First-principles data

| Compound | Space group | Method | Effective mass of electrons [m₀] |
|---|---|---|---|
| KBrI2 | P6_3/mmc, no. 194 | TASK | 0.90 |
| HgKCsBr4 | P2_1/m, no. 11 | r²SCAN+rVV10 | 0.58 |
| SnZnP2 | P-4m2, no. 115 | HSE06 with spin-orbit coupling where it matters, over all directions | 0.19 |
| SnMnO3 | Pnma, no. 62 | r²SCAN+U | 0.30 |